Calculated properties

As7ClCuPS7 (P21/c) by r2SCAN+rVV10 => EFG Vzz (Cl) 5.92 ×10²¹ V/m², (Vxx − Vyy)/Vzz at the Cl site 0.21, magnitude of the Cl quadrupole coupling constant 11.7 MHz, highest-frequency Cl NQR line 5.90 MHz
MgPb4SSe4 (I4/m) by r2SCAN => electron effective mass m* 0.22 m_0
TaTiZn2 (P4/mmm) by MACE-MPA-0 (machine-learned potential) => cell volume per atom 16 Å³ per atom
gahnite (Al2O4Zn), Cl(O) center, growth conditions giving the lowest defect formation energy by r2SCAN with HSE06 band edges (remark: further charges may be stable) => defect formation energy at mid-gap 2.19 eV
AlCV3 (Cmcm) by r2SCAN => partial DOS of V 3d states at EF per eV and V atom 0.66, partial DOS of Al 3p states at EF per eV and Al atom 0.072, partial DOS of C 2p states at EF per eV and C atom 0.032
Ca3Ga3S16Sc8 (R-3m) by r2SCAN+rVV10 => shear modulus μ 39 GPa, E 93 GPa
As4La2Ni3 (P-4m2) by r2SCAN => unscreened free-electron (Drude) plasma energy 3.52 eV, smallest principal Drude plasma energy ħω_p 3.12 eV, lowest plasmon energy ħω_pl 15.85 eV, total solar absorptance of an opaque surface 50 %, daylight transmission at 10 nm thickness 36 %, hyperbolic spectral bandwidth Δ(ħω) 0.00 eV
CrO11P4 (P21/c) by r2SCAN+U => average Bader volume per Cr atom 10.6 Å3, average Bader volume per P atom 3.0 Å3, average Bader volume per O atom 16.7 Å3
paramontroseite O2V by PBEsol+DMFT => largest paramagnetic-state d-shell local moment at long times 0.707 Bohr magnetons, largest instantaneous d-shell moment m_inst 1.586 Bohr magnetons, mass enhancement m*/m 2.138
Ga2O9Y4 (P21/c), V(O) center, on the 4e position, fractional coordinates 0.32, 0.73, 0.39 by r2SCAN with HSE06 band edges (remark: further charges may be stable) => (0/2+) defect level above the top of the valence band 2.90 eV, (0/2+) defect level below the bottom of the conduction band 2.44 eV
N3ScW (R3c), self-localized hole by r2SCAN (remark: no self-trapped carrier was found) => self-trapping energy 0.00 eV
C6H12N2PdS4 (P-1), under an applied pressure of 6 GPa by rVV10 (remark: doubtful) => electron effective mass m* 2.21 m_0
Cl6KLiSb (P-31c) by r2SCAN+rVV10 => absolute local spin moment on Sb including SOC 0.19 Bohr magnetons, net spin magnetic moment including spin–orbit interaction 1.00 μB per formula unit
Mg2Pt9Ru (P4/mmm) by PBEsol => bulk elastic modulus 237 GPa
Li(110) on Si2N2O(110) (sinoite structure) by r2SCAN+rVV10 (remark: this method failed its lab check) => work of separation (WoS) 2.22 J m⁻², Wad (capped at 2γ_metal) 1.10 J m⁻², contact angle 0 degrees
Nb3Se2Te4 (P3m1), under an applied pressure of 4 GPa by r2SCAN+rVV10+SOC => cell volume per atom 24 Å³ per atom